Computed values

rubidium zinc phosphide RbZn4P3 (space group No. 123) | r2SCAN meta-GGA | √⟨u²⟩ per Cartesian component for Rb at 0 K 0.056 Å | √⟨u²⟩ per Cartesian component for Zn at 0 K 0.051 Å | √⟨u²⟩ per Cartesian component for P at 0 K 0.052 Å
cesium magnesium hydride Cs2MgH4 (space group No. 62) | r2SCAN meta-GGA | √⟨u²⟩ per Cartesian component for Cs at 298 K 0.179 Å | √⟨u²⟩ per Cartesian component for Mg at 298 K 0.153 Å | √⟨u²⟩ per Cartesian component for H at 298 K 0.250 Å